DFT results

r²SCAN predicts that NiPd3 (space group P63/mmc) has a hull distance of 58 meV per atom, a crystal binding energy relative to isolated atoms of 4.20 eV per atom, a DOS at EF of 0.83 per eV per atom, a Sommerfeld constant without mass enhancement of 7.84 mJ/(mol K²) and a density ρ of 11.06 g/cc. r²SCAN+rVV10 predicts that tetragonal In11Te16 (space group P-4m2) has a hull distance of 62 meV per atom, a crystal binding energy relative to isolated atoms of 2.92 eV per atom, a DOS at EF of 0.16 per eV per atom, a Sommerfeld constant without mass enhancement of 10.0 mJ/(mol K²), a density ρ of 6.05 g/cc and a formation energy per atom including spin-orbit coupling of -0.358 eV per atom.